DFT results

[DFT-r2SCAN] Bi3In3Se5Te (space group No. 8): cell volume V (24 atoms) = 748.6 Å³
[DFT-r2SCAN] C4MoTi6Zr (space group No. 160): unit cell volume (hexagonal axes) = 488.8 Å³, number of atoms in the cell = 36
[DFT-r2SCAN] ClCu6O8Pa (space group No. 225): unit-cell volume = 804.5 Å³, number of atoms in the cell = 64
[SevenNet-l3i5 (machine-learned potential)] Nb2W (space group No. 12): unit-cell volume (6 atoms) = 105.9 Å³
[MACE-MPA-0 (machine-learned potential)] NOTi10 (space group No. 2): unit cell volume (12 atoms) = 179.0 Å³
[DFT-PBEsol] C4HfZr4 (space group No. 87): volume of the unit cell (18 atoms) = 253.5 Å³, volume per atom = 14.08 Å³
[r2SCAN+D3(BJ)-ATM] In2Rh (space group No. 225): conventional cell volume = 250.2 Å³, number of formula units Z = 4
[r2SCAN+rVV10] As2SrZn (space group No. 44): cell volume = 363.2 Å³, number of formula units Z = 4
[DFT-r2SCAN] sulvanite-type Cu3S4Ta: conventional cell volume = 165.9 Å³, number of formula units Z = 1
[DFT-r2SCAN] BeCo2SiZr2 (space group No. 26): conventional cell volume = 168.1 Å³, number of formula units Z = 2
[MACE-MPA-0 (machine-learned potential)] HfTi2Nb3C6 (space group C2/m): unit cell volume (Z = 2) = 268.8 Å³
[r2SCAN+D3(BJ)-ATM] N4Nb2TaTi (space group No. 99): unit cell volume (8 atoms) = 83.00 Å³
[DFT-r2SCAN] Bi2CdIr11Pt2Sn12 (space group No. 164): unit cell volume = 571.5 Å³, number of formula units Z = 1
[DFT-r2SCAN] Co3CuMoTa (space group No. 160): cell volume (hexagonal axes) = 230.7 Å³, number of atoms in the cell = 18
[PET-OMAD-S (machine-learned potential)] Ag2CO3 (space group No. 12): volume of the conventional unit cell (24 atoms) = 303.9 Å³
[r2SCAN+rVV10] BiIn4SnS8 (space group R3m): unit cell volume (hexagonal axes) = 1071 Å³, number of atoms in the cell = 42
[DFT-r2SCAN] AlGe8La12Si3 (space group No. 38): conventional cell volume (Z = 2) = 1293 Å³, volume per atom = 26.94 Å³
[r2SCAN+rVV10] InO6ScTe (space group No. 150): unit cell volume = 324.5 Å³, number of atoms in the cell = 27
[r2SCAN+rVV10] NH2TeF5 (space group P21): volume of the conventional unit cell = 211.0 Å³, number of formula units Z = 2, volume per atom = 11.72 Å³
[GFN1-xTB (tight binding)] SnSi13 (space group R3): cell volume V (hexagonal axes, 42 atoms) = 944.5 Å³
[MACE-MPA-0 (machine-learned potential)] AlAsC2Nb4 (space group No. 187): unit-cell volume (8 atoms) = 117.9 Å³
[PET-MAD-S 1.6 (machine-learned potential)] AgBiF4 (space group No. 109): unit-cell volume = 439.2 Å³, number of formula units Z = 4, volume per atom = 18.30 Å³
[DFT-r2SCAN] AuLu8Na7S16 (space group No. 5): unit-cell volume = 1407 Å³, number of formula units Z = 2
[DFT-r2SCAN] Al8CaMn4 (space group No. 139): unit-cell volume = 415.0 Å³, number of atoms in the cell = 26